First-principles data

Compound	Functional	Remark	Result
Pmc21 ScAlN2(010) [wurtzite (10-10)] on Fm-3m Na2O(111)	r2SCAN+rVV10	-	work of separation per unit area 1.04 J m⁻²; shortest interatomic distance across the interface 2.13 Å; interface dipole 2.49 eV
Cd(0001) deposited on LaAlO3(10−10)	r2SCAN+rVV10	this method failed a lab check: a work of adhesion's change between two substrates	interface separation energy 0.58 J m⁻²; adhesion work (no more than twice the surface energy of the metal) 0.58 J m⁻²; contact angle 75 degrees
LaRu2(111)/HfS2(0001)	r2SCAN+rVV10	this method failed a lab check: work of separation	work of separation per unit area 1.42 J m⁻²
Pm-3m FeCo(110) on I4/mmm Pt2Si(112)	r2SCAN+rVV10	-	work of separation per unit area 4.16 J m⁻²; shortest interatomic distance across the interface 2.42 Å; ΔΦ (film relative to the substrate) -0.285 eV